1. Li5Sr2Ag5 (Pmmm, no. 47): r2SCAN interband part of Im ε(ω) at a photon energy of 0.5 eV 94, interband part of Im ε(ω) at a photon energy of 0.75 eV 47, interband part of Im ε(ω) at a photon energy of 1 eV 26, interband part of Im ε(ω) at a photon energy of 1.25 eV 19, interband part of Im ε(ω) at a photon energy of 1.5 eV 12, interband part of Im ε(ω) at a photon energy of 2 eV 5.7
2. LiTi3S6 (P-3m1, no. 164): r²SCAN+rVV10 interband part of Im ε(ω) at a photon energy of 3 eV 4.8, interband part of Im ε(ω) at a photon energy of 5 eV 9.8
3. SrNi4B4 (P4_2/n, no. 86): r2SCAN interband part of Im ε(ω) at a photon energy of 3 eV 9.9, interband part of Im ε(ω) at a photon energy of 5 eV 6.8
4. TiMo2 (I4/mmm, no. 139): r2SCAN interband part of Im ε(ω) at a photon energy of 0.5 eV 61, interband part of Im ε(ω) at a photon energy of 0.75 eV 46, interband part of Im ε(ω) at a photon energy of 1 eV 34, interband part of Im ε(ω) at a photon energy of 1.25 eV 37, interband part of Im ε(ω) at a photon energy of 1.5 eV 38, interband part of Im ε(ω) at a photon energy of 2 eV 31
5. Ti2Ni3CuAl2 (P3m1, no. 156): r2SCAN interband part of Im ε(ω) at a photon energy of 0.5 eV 24, interband part of Im ε(ω) at a photon energy of 0.75 eV 36, interband part of Im ε(ω) at a photon energy of 1 eV 32, interband part of Im ε(ω) at a photon energy of 1.25 eV 16, interband part of Im ε(ω) at a photon energy of 1.5 eV 13, interband part of Im ε(ω) at a photon energy of 2 eV 29
6. Tb3CuAl3Ge2 (P-62m, no. 189): r2SCAN interband part of Im ε(ω) at a photon energy of 3 eV 16, interband part of Im ε(ω) at a photon energy of 5 eV 7.7
7. SrMgSi2 (Pnma, no. 62): r2SCAN interband part of Im ε(ω) at a photon energy of 3 eV 18, interband part of Im ε(ω) at a photon energy of 5 eV 7.6
8. Cu4Au2Al (Cmmm, no. 65): r2SCAN interband part of Im ε(ω) at a photon energy of 0.5 eV 84, interband part of Im ε(ω) at a photon energy of 0.75 eV 48, interband part of Im ε(ω) at a photon energy of 1 eV 42, interband part of Im ε(ω) at a photon energy of 1.25 eV 38, interband part of Im ε(ω) at a photon energy of 1.5 eV 22, interband part of Im ε(ω) at a photon energy of 2 eV 11
9. Zr12TaIn3 (P4/mmm): r2SCAN interband part of Im ε(ω) at a photon energy of 0.5 eV 92, interband part of Im ε(ω) at a photon energy of 0.75 eV 70, interband part of Im ε(ω) at a photon energy of 1 eV 48, interband part of Im ε(ω) at a photon energy of 1.25 eV 42, interband part of Im ε(ω) at a photon energy of 1.5 eV 29, interband part of Im ε(ω) at a photon energy of 2 eV 22
10. Ba4AuBi2 (R-3m, no. 166): r²SCAN+rVV10 interband part of Im ε(ω) at a photon energy of 3 eV 12, interband part of Im ε(ω) at a photon energy of 5 eV 8.0
11. Zr2TaRu5B2 (P4/mbm): r2SCAN interband part of Im ε(ω) at a photon energy of 0.5 eV 15, interband part of Im ε(ω) at a photon energy of 0.75 eV 11, interband part of Im ε(ω) at a photon energy of 1 eV 11, interband part of Im ε(ω) at a photon energy of 1.25 eV 14, interband part of Im ε(ω) at a photon energy of 1.5 eV 18, interband part of Im ε(ω) at a photon energy of 2 eV 25
12. Ca3Pt3CuAs4 (Pmmm, no. 47): r2SCAN interband part of Im ε(ω) at a photon energy of 3 eV 9.5, interband part of Im ε(ω) at a photon energy of 5 eV 7.0
13. Pd3BiP (Pnma, no. 62): r2SCAN interband part of Im ε(ω) at a photon energy of 0.5 eV 83, interband part of Im ε(ω) at a photon energy of 0.75 eV 65, interband part of Im ε(ω) at a photon energy of 1 eV 49, interband part of Im ε(ω) at a photon energy of 1.25 eV 37, interband part of Im ε(ω) at a photon energy of 1.5 eV 33, interband part of Im ε(ω) at a photon energy of 2 eV 19
14. CePd2Al2 (P4/nmm, no. 129): r2SCAN interband part of Im ε(ω) at a photon energy of 3 eV 5.3, interband part of Im ε(ω) at a photon energy of 5 eV 6.7
15. Y4CuAg2Zn (R-3m, no. 166): r2SCAN interband part of Im ε(ω) at a photon energy of 3 eV 7.0, interband part of Im ε(ω) at a photon energy of 5 eV 4.8
16. SrCaPd2 (Fm-3m, no. 225): r2SCAN interband part of Im ε(ω) at a photon energy of 3 eV 5.4, interband part of Im ε(ω) at a photon energy of 5 eV 3.7
17. SrPd3AgAu (P-6m2, no. 187): r2SCAN interband part of Im ε(ω) at a photon energy of 3 eV 9.3, interband part of Im ε(ω) at a photon energy of 5 eV 3.8
18. MgCo2Ge2 (I4/mmm, no. 139): r2SCAN interband part of Im ε(ω) at a photon energy of 3 eV 16, interband part of Im ε(ω) at a photon energy of 5 eV 7.8
19. CaMg2AgAu4 (R-3m, no. 166): r2SCAN interband part of Im ε(ω) at a photon energy of 3 eV 5.5, interband part of Im ε(ω) at a photon energy of 5 eV 3.7
20. Ti4Mo2C3P3 (C2/c, no. 15): r2SCAN interband part of Im ε(ω) at a photon energy of 0.5 eV 51, interband part of Im ε(ω) at a photon energy of 0.75 eV 42, interband part of Im ε(ω) at a photon energy of 1 eV 36, interband part of Im ε(ω) at a photon energy of 1.25 eV 31, interband part of Im ε(ω) at a photon energy of 1.5 eV 27, interband part of Im ε(ω) at a photon energy of 2 eV 22
21. Ti5Fe4Ga (P4/mmm, no. 123): r2SCAN interband part of Im ε(ω) at a photon energy of 3 eV 19, interband part of Im ε(ω) at a photon energy of 5 eV 8.9
22. Zr2TiN (Immm, no. 71): r2SCAN interband part of Im ε(ω) at a photon energy of 3 eV 14, interband part of Im ε(ω) at a photon energy of 5 eV 7.7
23. Sr2Au2Sn (Immm, no. 71): r2SCAN interband part of Im ε(ω) at a photon energy of 0.5 eV 21, interband part of Im ε(ω) at a photon energy of 0.75 eV 25, interband part of Im ε(ω) at a photon energy of 1 eV 38, interband part of Im ε(ω) at a photon energy of 1.25 eV 37, interband part of Im ε(ω) at a photon energy of 1.5 eV 34, interband part of Im ε(ω) at a photon energy of 2 eV 13
24. Cs5Pb2S4 (C2/m, no. 12): r²SCAN+rVV10 interband part of Im ε(ω) at a photon energy of 0.5 eV 0.00, interband part of Im ε(ω) at a photon energy of 0.75 eV 0.02, interband part of Im ε(ω) at a photon energy of 1 eV 0.17, interband part of Im ε(ω) at a photon energy of 1.25 eV 0.43, interband part of Im ε(ω) at a photon energy of 1.5 eV 1.9, interband part of Im ε(ω) at a photon energy of 2 eV 1.9
25. Au2CuAl (Cm, no. 8): r2SCAN interband part of Im ε(ω) at a photon energy of 3 eV 11, interband part of Im ε(ω) at a photon energy of 5 eV 5.6
26. Pd12ZnBi3 (P4/mmm, no. 123): r2SCAN interband part of Im ε(ω) at a photon energy of 3 eV 13, interband part of Im ε(ω) at a photon energy of 5 eV 6.7
27. LaYNi2Ge2 (P-3m1, no. 164): r2SCAN interband part of Im ε(ω) at a photon energy of 3 eV 7.4, interband part of Im ε(ω) at a photon energy of 5 eV 8.2
28. MgPd6In (I4mm, no. 107): r2SCAN interband part of Im ε(ω) at a photon energy of 0.5 eV 61, interband part of Im ε(ω) at a photon energy of 0.75 eV 62, interband part of Im ε(ω) at a photon energy of 1 eV 51, interband part of Im ε(ω) at a photon energy of 1.25 eV 39, interband part of Im ε(ω) at a photon energy of 1.5 eV 29, interband part of Im ε(ω) at a photon energy of 2 eV 20
29. Ca2Ni4SnSi (P-3m1, no. 164): r2SCAN interband part of Im ε(ω) at a photon energy of 3 eV 6.0, interband part of Im ε(ω) at a photon energy of 5 eV 4.8
30. YNiSi (I4_1md, no. 109): r2SCAN interband part of Im ε(ω) at a photon energy of 3 eV 4.7, interband part of Im ε(ω) at a photon energy of 5 eV 7.4
31. DyB2C2 (P4/mbm, no. 127): r2SCAN interband part of Im ε(ω) at a photon energy of 3 eV 4.4, interband part of Im ε(ω) at a photon energy of 5 eV 4.7
32. HfCuAu2 (Pmmn, no. 59): r2SCAN interband part of Im ε(ω) at a photon energy of 0.5 eV 66, interband part of Im ε(ω) at a photon energy of 0.75 eV 34, interband part of Im ε(ω) at a photon energy of 1 eV 24, interband part of Im ε(ω) at a photon energy of 1.25 eV 25, interband part of Im ε(ω) at a photon energy of 1.5 eV 19, interband part of Im ε(ω) at a photon energy of 2 eV 15